strontium lead nickel oxide (Sr₂PbNiO₅) (Cmc2₁) | HSE06 | calculated smallest valence-to-conduction band separation at the same k-point 1.58 eV | calculated fundamental gap including spin–orbit effects 1.60 eV